Simulation summary

At the r2SCAN meta-GGA level, Zr4Rh2N [#227] shows a pressure coefficient of the highest-frequency mode of 4.8 cm-1/GPa, a −d ln ω_max/d ln V of 1.76, a minimum mode Grüneisen parameter for frequencies at or above 50 cm-1 of -0.7 and a K of 175 GPa.
At the r²SCAN+rVV10 level, Er5Sb3 [#193] shows a pressure coefficient of the highest-frequency mode of 3.9 cm-1/GPa, a −d ln ω_max/d ln V of 1.66, a minimum mode Grüneisen parameter for frequencies at or above 50 cm-1 of 0.4 and a K of 77 GPa.